Calculated properties

tetragonal YPt<sub>2</sub>AlSi (#129) was studied in DFT-r2SCAN, where its field gradient Vzz (Y) equals 4.27 ×10²¹ V/m², its field gradient's asymmetry (Y) equals 0.00, its field gradient Vzz (Al) equals -0.27 ×10²¹ V/m², its field gradient's asymmetry (Al) equals 0.00, its quadrupole coupling size (Al) equals 0.970 MHz and its highest NQR line (Al) equals 0.291 MHz.

P-type transport in triclinic C<sub>14</sub>H<sub>18</sub>CdO<sub>12</sub>S<sub>2</sub> (#2) was studied in r2SCAN with spin–orbit coupling (remark: The holes are so heavy that they may hop rather than move in bands, which the calculation assumes), where its Seebeck coefficient at 900 K (doping 1e+18 per cm³) equals 766 μV/K, its Seebeck coefficient at 900 K (doping 1e+19 per cm³) equals 568 μV/K, its Seebeck coefficient at 900 K (doping 1e+20 per cm³) equals 369 μV/K and its Seebeck coefficient at 900 K (doping 1e+21 per cm³) equals 167 μV/K.

Zr5Ti5Ge6 (Amm2) was studied in DFT-r2SCAN (remark: metallic, and in good metals electrons carry most of the heat), where its bulk over shear modulus equals 1.55, its longitudinal sound speed equals 6.17 km/s, its transverse sound speed equals 3.63 km/s, its mean sound speed equals 4.03 km/s, its Debye temperature equals 459 K and its minimum lattice thermal conductivity equals 1.1 W/(m K).

Within r2SCAN+rVV10, triclinic C<sub>13</sub>H<sub>16</sub>N<sub>4</sub>O<sub>3</sub> (#2) is found to have a gap slope with pressure of -57.4 meV/GPa, a theoretical gap slope with log volume of 0.85 eV, a theoretical least direct gap slope with log volume of 0.56 eV and a hydrostatic bulk modulus of 14.9 GPa.

Na6OsO6 (R-3) was studied in DFT-r2SCAN, where its mean spins with what they induce (Os) equals 2 μB.

tetragonal ZrMn<sub>3</sub>Ni<sub>12</sub> (#123) was studied in DFT-r2SCAN, where its magnetisation equals 1.03 T and its spin polarisation at Fermi level equals -23 %.

Within r2SCAN with spin–orbit coupling, n-type conduction in monoclinic LaSc<sub>3</sub>S<sub>6</sub> (#11) (remark: The undoped crystal's own electrons and holes change the coefficient by 10 μV/K or more up to 10¹⁸ per cm³ at 900 K, and the second set's often at heavier doping and lower temperature too. Those values hang on the gap, and on giving electrons and holes the same relaxation time. r2SCAN usually makes a gap too narrow. HSE06 gives these bands a gap of 1.45 eV) is found to have a Seebeck coefficient at 900 K (doping 1e+18 per cm³) of -534 μV/K, a Seebeck coefficient at 900 K (doping 1e+19 per cm³) of -409 μV/K, a Seebeck coefficient at 900 K (doping 1e+20 per cm³) of -216 μV/K and a Seebeck coefficient at 900 K (doping 1e+21 per cm³) of -60 μV/K.

Within DFT-r2SCAN, crystalline AlW on amorphous HfO2 with 2 O/nm² between them (remark: a learned potential made the glass; this method failed its lab check) is found to have an effective work function of 3.765 eV.

A substitutional magnesium impurity at the yttrium site (Mg<sub>Y</sub>) in yttrium gallium garnet (Y<sub>3</sub>Ga<sub>5</sub>O<sub>12</sub>) was studied in r2SCAN with HSE06 band edges (remark: further charges may be stable), where its transition level above valence band (0/-1) equals 1.45 eV and its transition level below conduction band (0/-1) equals 3.90 eV.

MnGe6Se8 (R-3) was studied in r2SCAN+rVV10, where its other spins edge below the valence band top equals 0.09 eV and its other spins edge above the conduction band bottom equals 0.95 eV.

Within r2SCAN with spin–orbit coupling, holes in Sr2La2O5 (Cmce) is found to have a Seebeck coefficient at 600 K (doping 1e+18 per cm³) of 743 μV/K, a Seebeck coefficient at 600 K (doping 1e+19 per cm³) of 545 μV/K, a Seebeck coefficient at 600 K (doping 1e+20 per cm³) of 349 μV/K and a Seebeck coefficient at 600 K (doping 1e+21 per cm³) of 164 μV/K.

orthorhombic ordered TiSi<sub>0.5</sub>Ge<sub>0.5</sub> (#38) was studied in DFT-HSE06, where its theoretical band gap equals 0.00 eV.